Computed values

r2SCAN+DMFT at 600 K with a fixed double counting predicts that the manganese gallium carbide Mn2Ga2C (space group P63/mmc) (double counting: fixed, bands: r2scan, kelvin: 600) has a share of the density of states projected onto magnetic ions at the poorer gap edge in dynamical mean-field theory (0 if there is no gap or a wide band sets it) of 0.00 %.
SOGGA predicts that intermetallic YNiHgSn2 (space group I-4m2) (remark: without LO-TO splitting) has a highest phonon wavenumber at q = 0 (without LO–TO splitting) of 216 cm⁻¹.
r²SCAN gives LaFe2PN (space group Cmcm) a single-crystal elastic constant C44 of 79.5 GPa, a single-crystal elastic constant C55 of 92.4 GPa and a single-crystal elastic constant C66 of 91.0 GPa.
r²SCAN predicts that intermetallic Sc6Ni2Rh (space group Immm) has a Sc 3d contribution to N(E_F) in states per eV per Sc atom of 0.88, a Ni 3d contribution to N(E_F) in states per eV per Ni atom of 0.33 and a Rh 4d contribution to N(E_F) in states per eV per Rh atom of 0.17.